DFT results

Within MS2, Lu6Os6Ga16Si (lutetium osmium gallium silicide) (space group Fm-3m, #225) is found to have a total magnetic moment per formula unit of 0.00 μB.
Within DFT-r2SCAN, CsP2N3F2 (space group Pmn2_1, #31) is found to have a total magnetic moment per formula unit of 0.00 μB.
CrNbN2 (chromium niobium nitride) (space group P3m1, #156) was studied in DFT-PBE (remark: another spin order may be lower), where its total magnetic moment per formula unit equals 1.39 μB.
Within DFT-PBEsol, Sc27NaSb6N24 (space group P31m, #157) is found to have a total magnetic moment per formula unit of 0.00 μB.
Within DFT-r2SCAN, Ni2Pd4Pt3 intermetallic (space group I4mm, #107) is found to have a total magnetic moment per formula unit of 4.48 μB.
Within HSE12s, MnNi5 intermetallic (space group P-62m, #189) is found to have a total magnetic moment per formula unit of 9.75 μB.
Within r2SCAN+U, Cs2MoF6 (cesium molybdenum fluoride) (space group P-3m1, #164) (remark: the magnetic order is undecided) is found to have a total magnetic moment per formula unit of 2.00 μB.
Within optB88-vdW, Ag4Co (space group Ibam) (remark: another spin order may be lower) is found to have a total magnetic moment per formula unit of 1.54 μB.
Al2Te5 (space group C2/m) was studied in rev-vdW-DF2, where its total magnetic moment per formula unit equals 0.00 μB.
Within r2SCAN+rVV10, LiSi2As3 (space group Cmc2_1, #36) is found to have a total magnetic moment per formula unit of 0.00 μB.
Ir4Mn intermetallic (space group C2/m, #12) was studied in DFT-r2SCAN, where its total magnetic moment per formula unit equals 0.00 μB.
1T-VS2 was studied in r2SCAN+rVV10 (remark: the magnetic order is undecided), where its total magnetic moment per formula unit equals 1.00 μB.